Simulation summary

When rhombohedral GaGeSe in R3̄m is calculated with HSEsol, the conventional cell volume (hexagonal axes) is 434.5 Å³ and the number of atoms in the cell is 18.
When orthorhombic IrRhCrW in Pmmm is calculated with r²SCAN, the unit cell volume (4 atoms) is 55.96 Å³.